- Zr2TiN(100) in Immm, 4.9 Å thick film: HSE06 near-Fermi-level density of states (DOS, window half-width ≈ 0.2 eV) 0.419 states/eV per atom
- NiAu2AgIn2 in R3m: r2SCAN near-Fermi-level density of states (DOS, window half-width ≈ 0.2 eV) 0.501 states/eV per atom
- TiAuNiGa in F-43m: HSE06 near-Fermi-level density of states (DOS, window half-width ≈ 0.2 eV) 0.375 states/eV per atom, mean magnitude of the group velocity on the Fermi surface 5.936 10⁵ m/s
- TiMo4In in F-43m: AM05 near-Fermi-level density of states (DOS, window half-width ≈ 0.2 eV) 0.855 states/eV per atom